Calculated properties

We ran r2SCAN shifted to the HSE06 gap on Hf$_2$ON$_2$ (P1, no. 1) and found that its RI (long-wavelength limit) is 2.47, its high-frequency relative permittivity is 6.12, its 589 nm refractive index is 2.57, its optical anisotropy Δn in the long-wavelength limit is 0.037, its birefringence (λ = 589 nm) is 0.043 and its ν$_d$ is 20.
We ran r2SCAN+U on PbCuHgO$_4$ (Imma, no. 74) and found that its ΔE$_f$ is -0.79 eV atom⁻¹.
When conduction-band electrons in Zn$_3$Mo$_2$O$_9$ (P2$_1$/m, no. 11) is calculated with r2SCAN + spin-orbit coupling (remark: The electrons are so heavy that they may hop rather than move in bands, which the calculation assumes), the maximum PF/τ at 300 K is 4.6 ×10¹⁰ W/(m K² s), the maximum PF/τ at 600 K is 6.8 ×10¹⁰ W/(m K² s) and the maximum PF/τ at 900 K is 7.9 ×10¹⁰ W/(m K² s).
We ran DFT (r2SCAN) on Ni$_5$Al$_3$ (Cmmm, no. 65) and found that its occupation n_3d per Ni atom is 8.9, its E$_F$-referenced center of mass of the occupied Ni 3d partial DOS is -2.27 eV, its occupation n_3p per Al atom is 2.4 and its E$_F$-referenced center of mass of the occupied Al 3p partial DOS is -4.52 eV.
We ran hybrid DFT (HSE06) on NH$_4$FeCl$_4$ (I4$_1$/a, no. 88) and found that its maximum absolute local magnetic moment on Fe (atomic-sphere integration) is 3.96 μB and its maximum absolute local magnetic moment on Cl (atomic-sphere integration) is 0.14 μB.
When PtAg$_5$ (P4/mmm, no. 123) is calculated with HSE12s, the DOS near E$_F$ (about ±0.2 eV) is 0.252 states/eV per atom.
We ran r2SCAN on a learned potential's paths on vanadium vacancy migration in trigonal V$_6$C$_5$ (path: the easiest) and found that its migration energy is 4.38 eV.
We ran DFT (r2SCAN) on Hf$_2$Fe$_3$Si$_4$ (Cmce, no. 64) and found that its average volume of hafnium atoms by Bader partitioning is 12.9 Å^3, its average volume of iron atoms by Bader partitioning is 12.6 Å^3 and its average volume of silicon atoms by Bader partitioning is 14.3 Å^3.
When EuCoRuSi$_2$ (I$\bar{4}$m2, no. 119) is calculated with SevenNet-l3i5 (machine-learned potential), the Debye temperature from elastic wave velocities is 349.0 K.
We ran BLYP on Rh2AgGe (Fm-3m) and found that its DOS near E$_F$ (about ±0.4 eV) is 0.597 states/eV per atom.
We ran r2SCAN+U on La$_2$Mo$_2$O$_7$ (Pnnm, no. 58) and found that its magnitude of the Mo quadrupole coupling constant is 5.17 MHz and its position of the highest-frequency peak in the molybdenum NQR spectrum is 1.53 MHz.
We ran DFT (r2SCAN) on C15 Laves phase BaRh$_2$(100) surface (top layer 2 Rh, then Ba) and found that its workfunction is 3.26 eV.